r²SCAN with HSE06 band edges predicts that the point defect Te_Mg in orthorhombic MgTe2O5 in Pbcn has a unpaired electrons (charge +2) of 0.00, a unpaired electrons (charge 0) of 0.00, a unpaired electrons (charge -1) of 1 and a unpaired electrons (charge -2) of 0.00. r²SCAN+rVV10 with HSE06 band edges gives the point defect C_Sb in hexagonal Sr3Ba3Sb2N2 in P6_3/mmc (position 2a, x/a = 0, y/b = 0, z/c = 0) a unpaired electrons (charge +1) of 2, a unpaired electrons (charge 0) of 1 and a unpaired electrons (charge -1) of 0.00. r²SCAN with HSE06 band edges gives the point defect O_N in tetragonal dilithium cyanamide (Li2CN2) in I4/mmm a unpaired electrons (charge +1) of 0.00, a unpaired electrons (charge 0) of 1 and a unpaired electrons (charge -1) of 0.00. r²SCAN with HSE06 band edges gives the point defect N_O in petedunnite (ZnCaSi2O6) (on the 8f position with (x, y, z) = (0.15, 0.02, 0.01)) a unpaired electrons (charge +1) of 0.00, a unpaired electrons (charge 0) of 1 and a unpaired electrons (charge -1) of 0.00. r²SCAN with HSE06 band edges predicts that the point defect Cu_i in wurtzite beryllium telluride in P6_3mc has a unpaired electrons (charge +1) of 0.00, a unpaired electrons (charge 0) of 1 and a unpaired electrons (charge -1) of 0.00. r²SCAN with HSE06 band edges gives P vacancy in CuAu-ordered Ga2AsP in P-4m2 (remark: further charges may be stable) a unpaired electrons (charge +3) of 0.00, a unpaired electrons (charge +1) of 0.00, a unpaired electrons (charge -1) of 0.00, a unpaired electrons (charge -2) of 1 and a unpaired electrons (charge -3) of 0.00. r²SCAN with HSE06 band edges gives the point defect Ti_Nb in orthorhombic scandium orthoniobate (ScNbO4) in Pnc2 a unpaired electrons (charge +2) of 1, a unpaired electrons (charge +1) of 0.00, a unpaired electrons (charge 0) of 1 and a unpaired electrons (charge -1) of 0.00. r²SCAN with HSE06 band edges gives the point defect P_i in chalcopyrite magnesium germanium diphosphide a unpaired electrons (charge +3) of 0.00, a unpaired electrons (charge +1) of 0.00, a unpaired electrons (charge 0) of 1 and a unpaired electrons (charge -1) of 0.00.